{"compound": "tetragonal barium tin phosphide BaSnP", "space_group": "P4/nmm", "method": "r²SCAN+rVV10", "field gradient Vzz (P) [×10²¹ V/m²]": 6.40, "field gradient's asymmetry (P)": 0.00}
{"compound": "anhydrite III (CaO4S)", "space_group": "P6222", "measured": "density 2.61 g/cm³ (soluble anhydrite, 298 K); CaO4S (Cmcm): cohesive energy 4.9883 eV per atom (298 K, enthalpy of atomisation at 298.15 K)", "method": "DFT-r2SCAN", "energy above hull [meV/atom]": 13, "cohesive energy [eV/atom]": 5.11, "density [g/cm³]": 2.55}